First-principles data

Ge2O9Ta2 (space group R-3c, #167), temperature: 300, grain: 20
functional: Boltzmann equation in the hybrid HSE06
mean lattice thermal conductivity at 300 K by the Boltzmann equation in HSE06: 8.53 W/(m K)
lattice thermal conductivity in its worst direction at 300 K by the Boltzmann equation in HSE06: 7.96 W/(m K)
ratio of the best direction's lattice thermal conductivity to the worst's at 300 K by the Boltzmann equation in HSE06: 1.21
mean width of the phonons, as a share of their frequency, at 300 K by the Boltzmann equation in HSE06: 1.60 %
share of the lattice thermal conductivity that is tunnelling between modes at 300 K by the Boltzmann equation in HSE06: 5.00 %
mean lattice thermal conductivity in HSE06 at 300 K in grains of 20 nm: 2.7 W/(m K)

Mg2Sn2AsP3 (space group C2), temperature: 300
functional: Boltzmann equation in the hybrid HSE06
mean lattice thermal conductivity at 300 K by the Boltzmann equation in HSE06: 15.53 W/(m K)
lattice thermal conductivity in its worst direction at 300 K by the Boltzmann equation in HSE06: 13.88 W/(m K)
ratio of the best direction's lattice thermal conductivity to the worst's at 300 K by the Boltzmann equation in HSE06: 1.27
mean width of the phonons, as a share of their frequency, at 300 K by the Boltzmann equation in HSE06: 0.77 %
share of the lattice thermal conductivity that is tunnelling between modes at 300 K by the Boltzmann equation in HSE06: 0.45 %

β-silicon nitride, temperature: 300
functional: Boltzmann equation in the hybrid HSE06
mean lattice thermal conductivity at 300 K by the Boltzmann equation in HSE06: 193.89 W/(m K)
lattice thermal conductivity in its worst direction at 300 K by the Boltzmann equation in HSE06: 132.34 W/(m K)
ratio of the best direction's lattice thermal conductivity to the worst's at 300 K by the Boltzmann equation in HSE06: 2.40
mean width of the phonons, as a share of their frequency, at 300 K by the Boltzmann equation in HSE06: 0.18 %
share of the lattice thermal conductivity that is tunnelling between modes at 300 K by the Boltzmann equation in HSE06: 0.09 %
expt.: thermal conductivity 30 W/(m K) (ceramic, hot-pressed with sintering aids)

CuHg2InS4 (space group I-4, #82), temperature: 300
functional: Boltzmann equation in the hybrid HSE06
mean lattice thermal conductivity at 300 K by the Boltzmann equation in HSE06: 1.69 W/(m K)
lattice thermal conductivity in its worst direction at 300 K by the Boltzmann equation in HSE06: 1.64 W/(m K)
ratio of the best direction's lattice thermal conductivity to the worst's at 300 K by the Boltzmann equation in HSE06: 1.05
mean width of the phonons, as a share of their frequency, in HSE06 at 300 K: 3.7 %
share of the lattice thermal conductivity that is tunnelling between modes in HSE06 at 300 K: 6.53 %